First-principles data

- SnGe2N4 (space group R-3m): a learned potential, harmonic, at constant volume, without any electrons' part, on a structure that the potential relaxed and DFT didn't harmonic heat capacity at 298 K by a learned potential 117.6 J/(mol K)
- tetragonal BaWF8 (space group P4/nmm, no. 129): PET-MAD, harmonic, at constant volume, on a structure that the potential relaxed and DFT didn't harmonic heat capacity at 298 K by a learned potential 202 J/(mol K)